Formula  Symmetry  Method  First phonon bandgap edge ratio f_upper/f_lower from r2SCAN (1 when no gap exists)  r2SCAN ZPE [meV/atom]  S_vib(298 K, r2SCAN) [J/(mol K)]
CsCdP  P-6m2  r²SCAN, harmonic  1.81  22.6  135.9